With LDA, we obtain for GaAlCuAgTe4 in No. 82 a volume of the unit cell of 446.5 Å³ and a number of atoms in the cell of 16. With HSE06, we obtain for ScGd3O in No. 221 (remark: not the ground state) a volume of the unit cell of 123.7 Å³, a number of atoms in the cell of 5 and a volume per atom of 24.73 Å³.